First-principles data

| Formula | Space group | Theory | Result |
|---|---|---|---|
| RbLiCdS2 | C2/m | r²SCAN+rVV10 | electron density-of-states effective mass 0.30 mₑ; effective conduction band density of states (300 K) 4.2e+18 cm^-3; energy offset of the second conduction band from the first 1.42 eV; hole effective mass 1.3 mₑ; density of states effective mass of holes 2.6 mₑ; 300 K effective density of valence-band states NV 1e+20 cm^-3 |
| Eu2Zn(BO3)2 | #12 | r²SCAN | electron density-of-states effective mass 0.34 mₑ; effective conduction band density of states (300 K) 4.9e+18 cm^-3; energy separation to the next conduction band of the same spin 0.11 eV; spin splitting between the conduction band edges 0.11 eV; hole effective mass 13 mₑ; density of states effective mass of holes 12 mₑ |
| C6H22N4O16P4Zn4 | #2 | r²SCAN+rVV10 | electron density-of-states effective mass 0.76 mₑ; effective conduction band density of states (300 K) 1.7e+19 cm^-3; energy offset of the second conduction band from the first 1.65 eV; hole effective mass 13 mₑ; density of states effective mass of holes 11 mₑ; 300 K effective density of valence-band states NV 9.3e+20 cm^-3 |
| Mn2HfTiO6 | #146 | r²SCAN+U | electron density-of-states effective mass 12 mₑ; effective conduction band density of states (300 K) 1.1e+21 cm^-3; energy separation to the next conduction band of the same spin 0.00 eV; spin splitting between the conduction band edges 0.07 eV; hole effective mass 5.9 mₑ; density of states effective mass of holes 6.6 mₑ |
| FrRb4F5 | #12 | r²SCAN | electron density-of-states effective mass 0.44 mₑ; effective conduction band density of states (300 K) 7.3e+18 cm^-3; energy offset of the second conduction band from the first 1.49 eV; hole effective mass 16 mₑ; density of states effective mass of holes 20 mₑ; 300 K effective density of valence-band states NV 2.3e+21 cm^-3 |
| Sr2CrO4 | #11 | r²SCAN+U | electron density-of-states effective mass 11 mₑ; effective conduction band density of states (300 K) 9.3e+20 cm^-3; energy separation to the next conduction band of the same spin 0.32 eV; hole effective mass 4.9 mₑ; density of states effective mass of holes 5.4 mₑ; 300 K effective density of valence-band states NV 3.2e+20 cm^-3 |
| BaP3 | #12 | r²SCAN+rVV10 | electron density-of-states effective mass 0.78 mₑ; effective conduction band density of states (300 K) 1.7e+19 cm^-3; energy offset of the second conduction band from the first 0.90 eV; hole effective mass 0.93 mₑ; density of states effective mass of holes 2.1 mₑ; 300 K effective density of valence-band states NV 7.5e+19 cm^-3 |
| In2SnO5 | #63 | r²SCAN | electron density-of-states effective mass 0.23 mₑ; effective conduction band density of states (300 K) 2.8e+18 cm^-3; energy offset of the second conduction band from the first 2.35 eV; hole effective mass 1.8 mₑ; density of states effective mass of holes 4.8 mₑ; 300 K effective density of valence-band states NV 2.6e+20 cm^-3 |
| Cs2ReBr4Cl2 | #12 | r²SCAN+rVV10 | electron density-of-states effective mass 12 mₑ; effective conduction band density of states (300 K) 9.9e+20 cm^-3; energy separation to the next conduction band of the same spin 0.00 eV; hole effective mass 4.7 mₑ; density of states effective mass of holes 6.5 mₑ; 300 K effective density of valence-band states NV 4.2e+20 cm^-3 |
| Sr2MnS3 | #62 | r²SCAN | electron density-of-states effective mass 0.77 mₑ; effective conduction band density of states (300 K) 1.7e+19 cm^-3; energy separation to the next conduction band of the same spin 0.06 eV; hole effective mass 5.6 mₑ; density of states effective mass of holes 3.9 mₑ; 300 K effective density of valence-band states NV 1.9e+20 cm^-3 |
| Rb2ReOCl5 | I4mm | r²SCAN+rVV10 | electron density-of-states effective mass 7.8 mₑ; effective conduction band density of states (300 K) 5.4e+20 cm^-3; energy offset of the second conduction band from the first 0.00 eV; hole effective mass 2.5 mₑ; density of states effective mass of holes 5.9 mₑ; 300 K effective density of valence-band states NV 3.6e+20 cm^-3 |
| NaCl-type HoN | - | r²SCAN | electron density-of-states effective mass 0.56 mₑ; effective conduction band density of states (300 K) 1.1e+19 cm^-3; hole effective mass 0.47 mₑ; density of states effective mass of holes 1.2 mₑ; 300 K effective density of valence-band states NV 3.2e+19 cm^-3; energy separation ΔE to the next valence band 0.00 eV |
| Ag3ReCl2F6 | #12 | r²SCAN | electron density-of-states effective mass 5.9 mₑ; effective conduction band density of states (300 K) 3.6e+20 cm^-3; energy separation to the next conduction band of the same spin 0.89 eV; hole effective mass 3.7 mₑ; density of states effective mass of holes 4.7 mₑ; 300 K effective density of valence-band states NV 2.5e+20 cm^-3 |
| NaNdO2 | #141 | r²SCAN | electron density-of-states effective mass 0.42 mₑ; effective conduction band density of states (300 K) 6.8e+18 cm^-3; energy offset of the second conduction band from the first 0.31 eV; hole effective mass 1.0 mₑ; density of states effective mass of holes 9.0 mₑ; 300 K effective density of valence-band states NV 6.8e+20 cm^-3 |
| V(BF4)2 | #12 | r²SCAN+U+rVV10 | electron density-of-states effective mass 28 mₑ; effective conduction band density of states (300 K) 3.8e+21 cm^-3; energy separation to the next conduction band of the same spin 0.14 eV; spin splitting between the conduction band edges 0.93 eV; hole effective mass 49 mₑ; density of states effective mass of holes 15 mₑ |
| SrPd(SO4)2 | R-3 | r²SCAN | electron density-of-states effective mass 15 mₑ; effective conduction band density of states (300 K) 1.5e+21 cm^-3; energy separation to the next conduction band of the same spin 0.01 eV; hole effective mass 5.3 mₑ; density of states effective mass of holes 6.7 mₑ; 300 K effective density of valence-band states NV 4.3e+20 cm^-3 |
| Mn3O2(BO3) | #55 | r²SCAN+U | electron density-of-states effective mass 4.3 mₑ; effective conduction band density of states (300 K) 2.2e+20 cm^-3; energy separation to the next conduction band of the same spin 0.00 eV; hole effective mass 11 mₑ; density of states effective mass of holes 9.9 mₑ; 300 K effective density of valence-band states NV 7.8e+20 cm^-3 |
| Pb(PF6)F | P-1 | r²SCAN+rVV10 | electron density-of-states effective mass 1.5 mₑ; effective conduction band density of states (300 K) 4.7e+19 cm^-3; energy offset of the second conduction band from the first 0.46 eV; hole effective mass 6.2 mₑ; density of states effective mass of holes 8.3 mₑ; 300 K effective density of valence-band states NV 6e+20 cm^-3 |
| Li2Ni(PO4)F | #62 | r²SCAN+U | electron density-of-states effective mass 10 mₑ; effective conduction band density of states (300 K) 8e+20 cm^-3; energy separation to the next conduction band of the same spin 0.00 eV; spin splitting between the conduction band edges 0.06 eV; hole effective mass 3.9 mₑ; density of states effective mass of holes 3.5 mₑ |
| huntite-type LaSc3(BO3)4 | - | r²SCAN | electron density-of-states effective mass 39 mₑ; effective conduction band density of states (300 K) 6e+21 cm^-3; energy offset of the second conduction band from the first 0.00 eV; hole effective mass 2.1 mₑ; density of states effective mass of holes 1.9 mₑ; 300 K effective density of valence-band states NV 6.4e+19 cm^-3 |
| SrCuScTe2Se | #63 | r²SCAN+rVV10 | electron density-of-states effective mass 0.61 mₑ; effective conduction band density of states (300 K) 1.2e+19 cm^-3; energy offset of the second conduction band from the first 0.27 eV; hole effective mass 0.42 mₑ; density of states effective mass of holes 0.52 mₑ; 300 K effective density of valence-band states NV 9.3e+18 cm^-3 |
| C20H8Cl2N4O4 | #14 | r²SCAN+rVV10 | electron density-of-states effective mass 8.4 mₑ; effective conduction band density of states (300 K) 6.1e+20 cm^-3; energy offset of the second conduction band from the first 0.00 eV; hole effective mass 12 mₑ; density of states effective mass of holes 11 mₑ; 300 K effective density of valence-band states NV 8.9e+20 cm^-3 |
| Li2CoMn(PO4)2 | P21/m | r²SCAN+U | electron density-of-states effective mass 16 mₑ; effective conduction band density of states (300 K) 1.6e+21 cm^-3; energy separation to the next conduction band of the same spin 0.44 eV; hole effective mass 26 mₑ; density of states effective mass of holes 14 mₑ; 300 K effective density of valence-band states NV 1.3e+21 cm^-3 |
| CsYGeI6 | #149 | r²SCAN+rVV10 | electron density-of-states effective mass 5.8 mₑ; effective conduction band density of states (300 K) 3.5e+20 cm^-3; energy offset of the second conduction band from the first 0.06 eV; hole effective mass 13 mₑ; density of states effective mass of holes 17 mₑ; 300 K effective density of valence-band states NV 1.8e+21 cm^-3 |